DFT results

## 4Hb-TaSe2 [P63/mmc]
DFT (PBE) results
cell volume V (12 atoms): 286.7 Å³

## ZnCoPtTa [F$\bar{4}$3m]
r2SCAN meta-GGA results
remark: not the ground state
unit cell volume: 232.9 Å³
number of formula units Z: 4

## La$_{2}$SiO$_{4}$ [Pm]
r2SCAN meta-GGA results
cell volume: 439.6 Å³
number of formula units Z: 4
volume per atom: 15.70 Å³

## FeYGe$_{2}$O$_{7}$ [C2/m]
r2SCAN+U results
unit cell volume: 545.2 Å³
number of formula units Z: 4

## AgBa$_{2}$N [Cmcm]
r2SCAN+rVV10 results
volume of the unit cell: 440.6 Å³
number of atoms in the cell: 16

## PdCu$_{3}$SbSe$_{5}$ [P2$_{1}$2$_{1}$2$_{1}$]
r2SCAN+rVV10 results
unit-cell volume (Z = 4): 854.8 Å³
volume per atom: 21.37 Å³

## IrRu [P$\bar{6}$m2]
DFT (PBE) results
unit cell volume (2 atoms): 28.24 Å³

## ZnSc$_{3}$C [Cmcm]
vdW-DF3-opt2 results
volume of the conventional unit cell: 351.4 Å³
number of atoms in the cell: 20

## La3ScBiSb3 [Amm2]
GAM results
volume of the conventional unit cell (16 atoms): 554.5 Å³

## WVHf$_{2}$ [Fm$\bar{3}$m]
r2SCAN meta-GGA results
remark: doubtful
cell volume V: 295.7 Å³
number of atoms in the cell: 16

## Y$_{3}$As$_{2}$Se [C2/m]
r2SCAN meta-GGA results
conventional cell volume (Z = 2): 293.1 Å³

## Magnéli phase W$_{10}$O$_{29}$
HSEsol results
unit-cell volume: 1050 Å³
number of formula units Z: 2

## AgBa$_{2}$AsO$_{6}$ [I4/m]
DFT (PBEsol) results
unit-cell volume (Z = 2): 269.4 Å³

## CrNb$_{2}$Zr$_{2}$C$_{5}$ [R$\bar{3}$m]
revPBE results
remark: doubtful
volume of the unit cell (hexagonal axes, Z = 3): 344.9 Å³

## InBa$_{2}$SbTe$_{5}$ [Pnma]
r2SCANh results
conventional cell volume (Z = 4): 1331 Å³

## Zn$_{2}$Pt$_{8}$Nb [C2/m]
r2SCAN meta-GGA results
unit-cell volume (Z = 2): 332.9 Å³

## CuSrAsF$_{7}$ [P2$_{1}$/m]
r2SCAN meta-GGA results
volume of the unit cell (20 atoms): 329.6 Å³

## In$_{2}$NiAgAu$_{2}$ [C2]
HSE06 hybrid DFT results
unit cell volume (Z = 2): 221.2 Å³
volume per atom: 18.43 Å³

## TaNb3As2P2 [Cm]
PET-OMat-S (machine-learned potential) results
unit-cell volume (16 atoms): 271.3 Å³

## Ba3Sr [P-6m2]
r2SCAN meta-GGA results
unit-cell volume: 257.6 Å³
number of formula units Z: 1
volume per atom: 64.39 Å³

## GaAl$_{5}$N$_{4}$P$_{2}$ [P31m]
r2SCAN meta-GGA results
volume of the unit cell: 161.1 Å³
number of formula units Z: 1
volume per atom: 13.43 Å³

## Cu2ZnO3 [I-4m2]
r2SCAN+U results
cell volume V (12 atoms): 133.8 Å³

## In$_{2}$NiAu [P3m1]
DFT (PBEsol) results
volume of the conventional unit cell: 75.77 Å³
number of atoms in the cell: 4

## In$_{3}$ICl$_{2}$ [I4/mmm]
r2SCAN+rVV10 results
conventional cell volume: 418.0 Å³
number of formula units Z: 2